Crystal  Space group  Theory  Reflection dip wavelength λ<sub>dip</sub> [nm]  Reflectance at the dip [%]
Sr-Ca-Zn compound SrCa<sub>5</sub>Zn<sub>6</sub>  Cmmm  r²SCAN  650  44
La-Sc-Pt-Al compound LaScPt<sub>2</sub>Al  I-4m2  r²SCAN  440  33
Sr-Ir-Zn compound SrIr<sub>2</sub>Zn<sub>5</sub>  Immm  r²SCAN  580  55
MgZrNi2  P4/mmm  r²SCAN  580  43
Ti-Ir-Be compound TiIr<sub>2</sub>Be  Fm-3m  r²SCAN  420  45
CaNi2Sn  R-3m  r²SCAN  610  38
Zr-Rh-In compound Zr<sub>2</sub>Rh<sub>2</sub>In  P4/mbm  r²SCAN  670  49
La2MgAl7  P-4m2  r²SCAN  560  59
niobium manganese iron germanide NbMnFeGe  F-43m  r²SCAN  500  46
Ta-Ni-Au compound Ta<sub>6</sub>NiAu  Pm-3  r²SCAN  740  62
Zr<sub>2</sub>NiRhCu<sub>2</sub>In<sub>2</sub>  P-4m2  r²SCAN  540  43
Fr2TlBr4  I4/mmm  r²SCAN+rVV10  460  7